Simulation summary

| formula | space group | theory | remark | result |
|---|---|---|---|---|
| LaScO$_3$(100)/Na$_2$PtO$_2$(001) | - | r²SCAN+rVV10 | - | separation work 0.916 J m-2; minimum atom–atom distance between film and substrate 2.23 Å; interfacial dipole shift 1.20 eV |
| Sc6Sb5Se | C2/m | r²SCAN | - | B$_0$ 72 GPa |
| monolayer α-In2Se3 (octahedral In down) on Zr(0001) | - | r²SCAN+rVV10 with HSE06 band edges | the sheet didn't stay whole; this method failed a lab check: a barrier's change between two contacts, against spectra | barrier height Φ$_{Bn}$ 0.651 eV; barrier height Φ$_{Bp}$ 0.887 eV |
| SnMgPb$_2$Se$_4$ | P2/m, No. 10 | GGA-PBEsol | - | cell volume per atom 25.9 Å^3/atom |